C<sub>3</sub>TaZr<sub>2</sub> in I4/mmm, #139 was studied in DFT (PBEsol), where its formation energy per atom equals -0.9 eV atom⁻¹.
C<sub>2</sub>HoLiN<sub>4</sub> in Pnma, #62 was studied in r2SCAN+rVV10, where its formation energy per atom equals -0.9 eV atom⁻¹.
Within DFT (r2SCAN), AlHfIr in Pnma, #62 is found to have a formation energy per atom of -1.0 eV atom⁻¹.
Ca<sub>2</sub>CdSb<sub>2</sub> in Cmc2<sub>1</sub>, #36 was studied in r2SCAN+rVV10, where its formation energy per atom equals -1.0 eV atom⁻¹.
Fe2NiBe3 in R-3m was studied in DFT (r2SCAN), where its formation energy per atom equals -0.2 eV atom⁻¹.
Within DFT-LDA, 15R-carborundum (remark: doubtful: it includes the strain energy of another functional's geometry) is found to have a formation energy per atom of -0.3 eV atom⁻¹. In the lab, it shows a formation enthalpy of -65.6 kJ/mol, or -0.34 eV/atom (15R, 298 K).
Within DFT (PBE), W4B2P3 in Pmm2 is found to have a formation energy per atom of -0.2 eV atom⁻¹.
Mn3TeI4 in R3m was studied in r2SCAN+U+rVV10, where its formation energy per atom equals -0.6 eV atom⁻¹.
Within r2SCAN+rVV10, FeRuF6 in P21/c is found to have a formation energy per atom of -2.3 eV atom⁻¹.
Within vdW-DF3-opt2, Br<sub>2</sub>La<sub>2</sub>Te in R-3m, #166 is found to have a formation energy per atom of -1.7 eV atom⁻¹.
C<sub>3</sub>TaTiW in I4mm, #107 was studied in MS2 (remark: doubtful: it includes the strain energy of another functional's geometry), where its formation energy per atom equals -0.4 eV atom⁻¹.
GaNd<sub>5</sub>Sb<sub>3</sub> in P6<sub>3</sub>/mcm, #193 was studied in DFT (r2SCAN), where its formation energy per atom equals -1.1 eV atom⁻¹.